Calculated properties

According to r²SCAN+rVV10, the (100) face of ordered Hg<sub>0.25</sub>Zn<sub>0.75</sub>O in I-4m2, No. 119 (remark: about 0.7 eV more on a face of like energy; the crystal distorts in a learned potential) has a surface ionization energy (IE) calculated with a semilocal XC functional of 6.11 eV and a surface electron affinity (semilocal DFT) of 5.06 eV.